DFT results

We ran r2SCAN+rVV10 on Ca$_{6}$Sn$_{2}$NS (Fm$\bar{3}$m) and found that its stiffness coefficient c$_{11}$ is 98.4 GPa, its stiffness coefficient c$_{12}$ is 27.8 GPa and its stiffness coefficient c$_{44}$ is 32.9 GPa.
We ran DFT (r2SCAN) on CaYAl$_{6}$ (Pmm2) and found that its stiffness coefficient c$_{11}$ is 129 GPa, its stiffness coefficient c$_{12}$ is 33.6 GPa, its stiffness coefficient c$_{13}$ is 44.0 GPa, its stiffness coefficient c$_{22}$ is 110 GPa, its stiffness coefficient c$_{23}$ is 52.3 GPa and its stiffness coefficient c$_{33}$ is 85.5 GPa.
When La$_{2}$WO$_{6}$ (P2$_{1}$2$_{1}$2$_{1}$) is calculated with DFT (r2SCAN), the stiffness coefficient c$_{11}$ is 192 GPa, the stiffness coefficient c$_{12}$ is 87.0 GPa, the stiffness coefficient c$_{13}$ is 98.6 GPa, the stiffness coefficient c$_{22}$ is 175 GPa, the stiffness coefficient c$_{23}$ is 81.2 GPa and the stiffness coefficient c$_{33}$ is 176 GPa.
When La$_{2}$MgAl$_{3}$ (R$\bar{3}$m) is calculated with DFT (r2SCAN), the stiffness coefficient c$_{11}$ is 115 GPa, the stiffness coefficient c$_{12}$ is 32.4 GPa, the stiffness coefficient c$_{13}$ is 32.4 GPa, the stiffness coefficient c$_{33}$ is 124 GPa, the stiffness coefficient c$_{44}$ is 44.3 GPa and the stiffness coefficient c$_{14}$ is -1.5 GPa.
When SrAgZnF$_{6}$ (C2/c) is calculated with DFT (r2SCAN), the stiffness coefficient c$_{44}$ is 32.3 GPa, the stiffness coefficient c$_{55}$ is 31.4 GPa, the stiffness coefficient c$_{66}$ is 13.3 GPa, the stiffness coefficient c$_{15}$ is 7.8 GPa, the stiffness coefficient c$_{25}$ is -9.4 GPa and the stiffness coefficient c$_{35}$ is 2.6 GPa.
When BaCaGeS4 (#11) is calculated with r2SCAN+rVV10 (remark: elastically unstable), the stiffness coefficient c$_{11}$ is 74.8 GPa, the stiffness coefficient c$_{12}$ is 17.8 GPa, the stiffness coefficient c$_{13}$ is 27.2 GPa, the stiffness coefficient c$_{22}$ is 72.2 GPa, the stiffness coefficient c$_{23}$ is 16.4 GPa and the stiffness coefficient c$_{33}$ is 91.0 GPa.
We ran DFT (r2SCAN) on Sc$_{2}$MgTi (P4/mmm) and found that its stiffness coefficient c$_{11}$ is 118 GPa, its stiffness coefficient c$_{12}$ is 6.6 GPa, its stiffness coefficient c$_{13}$ is 48.9 GPa, its stiffness coefficient c$_{33}$ is 77.1 GPa, its stiffness coefficient c$_{44}$ is 64.8 GPa and its stiffness coefficient c$_{66}$ is 22.6 GPa.
When Sc$_{2}$Pt$_{2}$Al$_{3}$Si (Cm) is calculated with DFT (r2SCAN), the stiffness coefficient c$_{44}$ is 103 GPa, the stiffness coefficient c$_{55}$ is 76.8 GPa, the stiffness coefficient c$_{66}$ is 65.1 GPa, the stiffness coefficient c$_{15}$ is 1.2 GPa, the stiffness coefficient c$_{25}$ is 4.1 GPa and the stiffness coefficient c$_{35}$ is 6.0 GPa.
We ran r2SCAN+rVV10 on CaYAuTe$_{2}$Se (Cmcm) and found that its stiffness coefficient c$_{44}$ is 14.8 GPa, its stiffness coefficient c$_{55}$ is 20.6 GPa and its stiffness coefficient c$_{66}$ is 20.5 GPa.
When TiNb$_{2}$ (C2/m) is calculated with DFT (r2SCAN) (remark: elastically unstable), the stiffness coefficient c$_{44}$ is 34.3 GPa, the stiffness coefficient c$_{55}$ is 28.4 GPa, the stiffness coefficient c$_{66}$ is -1.0 GPa, the stiffness coefficient c$_{15}$ is 15.7 GPa, the stiffness coefficient c$_{25}$ is 3.7 GPa and the stiffness coefficient c$_{35}$ is -7.1 GPa.
When Na2MgAlF7 (Imma) is calculated with DFT (r2SCAN), the stiffness coefficient c$_{44}$ is 52.4 GPa, the stiffness coefficient c$_{55}$ is 36.6 GPa and the stiffness coefficient c$_{66}$ is 50.7 GPa.
We ran DFT (r2SCAN) on CaTiAs2 (R-3m) and found that its stiffness coefficient c$_{11}$ is 137 GPa, its stiffness coefficient c$_{12}$ is 40.3 GPa, its stiffness coefficient c$_{13}$ is 54.4 GPa, its stiffness coefficient c$_{33}$ is 132 GPa, its stiffness coefficient c$_{44}$ is 63.3 GPa and its stiffness coefficient c$_{14}$ is 22.5 GPa.